DFT results

Within r²SCAN+rVV10, C<sub>8</sub>H<sub>16</sub>HgN<sub>6</sub>S<sub>2</sub> (No. 15) is found to have an electron m* (∥ b) of 1.2 m₀, an effective mass of conduction electrons along a direction inclined 4° to the reciprocal lattice vector a* of 1.6 m₀ and an electron m* at 4° relative to the c axis of 8.0 m₀.
Within r²SCAN+rVV10, R-3c AlF3(10-14) on F-43m SiGe(110) is found to have a work per unit area to separate the interface into two free surfaces of 0.630 J m-2, a shortest nearest-neighbour distance across the interface of 1.85 Å and an interface dipole of 1.20 eV.
P-type transport in C<sub>9</sub>H<sub>9</sub>Br<sub>2</sub>CuN<sub>2</sub> (No. 12) was studied in HSE06 + SOC (remark: The holes are so heavy that they may hop rather than move in bands, which the calculation assumes), where its thermopower at 900 K for a doping level of 1e+19 cm⁻³ equals 578 uV/K, its thermopower at 900 K for a doping level of 1e+20 cm⁻³ equals 443 uV/K and its thermopower at 900 K for a doping level of 1e+21 cm⁻³ equals 247 uV/K.
Within r²SCAN + SOC, electron carriers in potassium vanadium oxide (KV<sub>3</sub>O<sub>8</sub>) (No. 11) is found to have a highest power factor normalised by the relaxation time at 300 K of 6.8 ×10¹⁰ W/(m K² s), a highest power factor normalised by the relaxation time at 600 K of 10 ×10¹⁰ W/(m K² s) and a highest power factor normalised by the relaxation time at 900 K of 11 ×10¹⁰ W/(m K² s).
Within HSE, ordered Y<sub>2</sub>Sn<sub>0.75</sub>Ge<sub>0.25</sub>Te (No. 166) is found to have a computed E<sub>g</sub>^SOC of 0.00 eV.
Within r²SCAN, PdSi<sub>3</sub>As<sub>2</sub> (No. 1) is found to have a nearest-neighbour bond length d(Si–As) of 2.34 Å, a nearest-neighbour bond length d(Pd–Si) of 2.36 Å and a NN Si–Si separation of 2.40 Å.
LaBiZnFeO<sub>6</sub> (No. 7) was studied in r²SCAN+U, where its B/G ratio equals 3.34, its speed of longitudinal sound waves equals 5.18 km/s, its sound velocity v<sub>T</sub> (shear mode) equals 2.39 km/s, its Debye sound velocity v<sub>D</sub> equals 2.70 km/s, its Debye temperature T<sub>D</sub> equals 336 K and its minimum phonon thermal conductivity equals 0.97 W m-1 K-1.
Within DFT-LDA, lanthanum cobalt aluminum silicide (La<sub>2</sub>Co<sub>2</sub>AlSi) (No. 99) (remark: doubtful: it includes the strain energy of another functional's geometry) is found to have a formation energy from the elements of -0.5 eV atom⁻¹.
HfPdAs (I4/mmm) was studied in r²SCAN, where its imaginary part of the interband dielectric function at 0.5 eV equals 42, its imaginary part of the interband dielectric function at 0.75 eV equals 28, its imaginary part of the interband dielectric function at 1 eV equals 26, its imaginary part of the interband dielectric function at 1.25 eV equals 24, its imaginary part of the interband dielectric function at 1.5 eV equals 21 and its imaginary part of the interband dielectric function at 2 eV equals 18.
Within r²SCAN, CaFe2PN (Cmcm) is found to have a nearest-neighbour bond length d(Fe–N) of 1.83 Å, a nearest-neighbour bond length d(Fe–P) of 2.35 Å and a nearest-neighbour bond length d(Ca–N) of 2.51 Å.
Within r²SCAN, magnesium vanadium nitride (MgVN<sub>2</sub>) (No. 13) is found to have an energy above the convex hull of 28 meV atom⁻¹, a cohesive energy of 5.17 eV atom⁻¹ and a mass density of 4.56 g/cm^3.
Within SevenNet-0 (machine-learned potential), Sr3Ta2O8 (R-3m) is found to have a single-crystal elastic constant C11 of 102.7 GPa, a single-crystal elastic constant C12 of 48.10 GPa, a single-crystal elastic constant C13 of 70.50 GPa, a single-crystal elastic constant C33 of 195.8 GPa and a single-crystal elastic constant C44 of -5.66 GPa.